DFT results

r2SCAN meta-GGA gives Mg(NO3)3 in #9 a main component Vzz of the EFG tensor at Mg of 0.31 ×10²¹ V/m², a ηQ(Mg) of 0.65, an abs(CQ) for Mg of 1.50 MHz and a highest Mg NQR frequency of 0.422 MHz.

r2SCAN meta-GGA gives SrPtGeSi in #63 a main component Vzz of the EFG tensor at Sr of 2.15 ×10²¹ V/m², a ηQ(Sr) of 0.44, an abs(CQ) for Sr of 15.8 MHz, a highest Sr NQR frequency of 2.60 MHz and a main component Vzz of the EFG tensor at Ge of 6.88 ×10²¹ V/m².

r²SCAN+rVV10 predicts that C9H12ClCuN5O6 in P-1 has a main component Vzz of the EFG tensor at Cl of 34.4 ×10²¹ V/m², a ηQ(Cl) of 0.20, an abs(CQ) for Cl of 67.9 MHz and a highest Cl NQR frequency of 34.2 MHz.

r2SCAN meta-GGA predicts that CdGaIO6 in #163 has a main component Vzz of the EFG tensor at Cd of -2.10 ×10²¹ V/m², a ηQ(Cd) of 0.00, a main component Vzz of the EFG tensor at Ga of 2.47 ×10²¹ V/m², a ηQ(Ga) of 0.00, an abs(CQ) for Ga of 10.2 MHz and a highest Ga NQR frequency of 5.11 MHz.

r2SCAN meta-GGA gives Zr2InGa2 in #127 a main component Vzz of the EFG tensor at Zr of 6.36 ×10²¹ V/m², a ηQ(Zr) of 0.88, an abs(CQ) for Zr of 27.1 MHz, a highest Zr NQR frequency of 7.30 MHz, a main component Vzz of the EFG tensor at In of -3.01 ×10²¹ V/m² and a ηQ(In) of 0.00.

r²SCAN+rVV10 predicts that KCePo2 in #166 has a main component Vzz of the EFG tensor at K of -0.57 ×10²¹ V/m², a ηQ(K) of 0.00, an abs(CQ) for K of 0.835 MHz, a highest K NQR frequency of 0.417 MHz, a main component Vzz of the EFG tensor at Po of 0.80 ×10²¹ V/m² and a ηQ(Po) of 0.11.

r2SCAN meta-GGA gives CuRh(SO4)2 in #12 a main component Vzz of the EFG tensor at S of -1.19 ×10²¹ V/m², a ηQ(S) of 0.14, an abs(CQ) for S of 1.99 MHz and a highest S NQR frequency of 0.998 MHz.

r2SCAN meta-GGA predicts that HfZr3Fe8 in #160 has a main component Vzz of the EFG tensor at Hf of 0.39 ×10²¹ V/m², a ηQ(Hf) of 0.00, an abs(CQ) for Hf of 31.6 MHz and a highest Hf NQR frequency of 6.77 MHz.